| formula | space group | functional | result |
|---|---|---|---|
| CoNi2Cu | P-6m2 | PET-OMat-S (machine-learned potential) | cell volume 44.11 Å³; number of formula units Z 1 |
| perovskite BaZrS3 | Pnma | vdW-DF3-opt2 | volume of the conventional unit cell (20 atoms) 493.0 Å³; volume per atom 24.65 Å³ |
| Ga5AlN3Sb3 | Pm | PBE | volume of the conventional unit cell 273.9 Å³; number of formula units Z 1 |
| Ga2AlP2As | P-3m1 | optB86b-vdW | volume of the conventional unit cell (Z = 1) 105.0 Å³ |
| Hf2Ta3VC6 | P3m1 | r²SCAN | unit-cell volume (12 atoms) 134.1 Å³ |
| Li8SrCaB4O12 | P2/m | MACE-MPA-0+D3(BJ) (machine-learned potential) | volume of the conventional unit cell 268.2 Å³; number of formula units Z 1; volume per atom 10.32 Å³ |
| Na4RuIr3Ge4 | P-42m | r²SCAN | unit cell volume 235.1 Å³; number of formula units Z 1 |
| Hf3Pt2Ni | P2_1/m | HSE06 | cell volume 214.5 Å³; number of atoms in the cell 12 |
| Zn3STe2 | Imm2 | r²SCAN | unit-cell volume (Z = 2) 303.4 Å³ |
| NiPtIr6 | P4/nmm | PBEsol | unit cell volume (Z = 2) 221.0 Å³ |
| AuTe2I | Pmma | PET-OMat-S (machine-learned potential) | cell volume V (8 atoms) 257.8 Å³ |
| InGaTe2 | P-6m2 | PBE+D3(BJ) | unit cell volume 258.6 Å³; number of formula units Z 2 |
| Sr2GeTe4 | P21/m | PET-OMat-S (machine-learned potential) | conventional cell volume (14 atoms) 507.0 Å³ |
| Cu3RhN | Pm-3m | MACE-MPA-0 (machine-learned potential) | unit cell volume 57.71 Å³; number of atoms in the cell 5; volume per atom 11.54 Å³ |
| YBC | C2/m | r²SCAN | unit cell volume 170.0 Å³; number of formula units Z 4 |
| tetragonal SrTiO3 | - | MACE-MPA-0 (machine-learned potential) | conventional cell volume 245.0 Å³; number of atoms in the cell 20 |
| Ca4NiO5 | P-3m1 | r²SCAN+U | unit cell volume 764.4 Å³; number of atoms in the cell 60 |
| Sr3Ni2O5 | Immm | r²SCAN+U | volume of the conventional unit cell (Z = 2) 271.2 Å³; volume per atom 13.56 Å³ |
| Sr3Pt | Cmcm | r²SCAN | unit-cell volume (16 atoms) 612.3 Å³ |
| face-centered cubic Ta | - | MACE-MPA-0 (machine-learned potential) | cell volume V 74.45 Å³; number of atoms in the cell 4 |
| CuAlSnTe4 | I-4 | r²SCAN+rVV10 | conventional cell volume 433.4 Å³; number of atoms in the cell 14 |
| Hf3Cu | P4/mmm | AM05 | volume of the unit cell 75.19 Å³; number of formula units Z 1 |
| HgPuV2O8 | C2/m | r²SCAN+U | volume of the conventional unit cell 406.3 Å³; number of atoms in the cell 24 |
| CaMgCo4 | F-43m | SevenNet-0 (machine-learned potential) | conventional cell volume 345.7 Å³; number of atoms in the cell 24; volume per atom 14.41 Å³ |